First-principles data

We ran DFT (r2SCAN) on cubic Ba$_2$BiTaO$_6$ (space group Fm$\bar{3}$m) and found that its volume of the conventional unit cell (40 atoms) is 637.2 Å³ and its volume per atom is 15.93 Å³.